RhPdCuAl (F-43m) (at 12 GPa) was studied in optB88-vdW, where its lowest optical phonon at the zone centre (negative if imaginary) equals 190.4 cm⁻¹.

Within PET-OMat-S (machine-learned potential), Pd2Cu3In3 (P-62m) (on the lattice of Pd2Au3In3) is found to have a lowest optical phonon at the zone centre (negative if imaginary) of 48.23 cm⁻¹.

Within HSE06, Li2ZnThTe4 (P2/m) is found to have a lowest optical phonon at the zone centre (negative if imaginary) of -60.43 cm⁻¹.

Within r2SCAN+D3(BJ), Rb2CdTiO4 (I-4) is found to have a lowest optical phonon at the zone centre (negative if imaginary) of 68.37 cm⁻¹, a mean electronic relative permittivity of 3.222, a long-wavelength refractive index (mean over directions) of 1.795 and a birefringence (extraordinary less ordinary index) of -0.051.

Within BEEF-vdW, barium disilicide (P6/mmm) (+1% uniaxial strain along [11-20]) is found to have a lowest optical phonon at the zone centre (negative if imaginary) of -82.30 cm⁻¹.

Within HSE06, tin dioxide (Pbca) (+1.5% biaxial strain in the (001) plane, other dimensions held) is found to have a lowest optical phonon at the zone centre (negative if imaginary) of 43.98 cm⁻¹.

Within PBEsol, Cd3AlB8 (P6/mmm) is found to have a lowest optical phonon at the zone centre (negative if imaginary) of -68.20 cm⁻¹.

Mn3V2O8 (P-1) was studied in r2SCAN, where its lowest optical phonon at the zone centre (negative if imaginary) equals -46.17 cm⁻¹.